## WCo2RuP4 (space group P-6m2)
DFT (r2SCAN) results
resistivity–mean free path product along the worst axis: 45.3 ×10⁻¹⁶ Ω m²

## ordered SrZn2In0.5Ga1.5 (space group P-4m2)
DFT (r2SCAN) results
resistivity–mean free path product along the worst axis: 16.0 ×10⁻¹⁶ Ω m²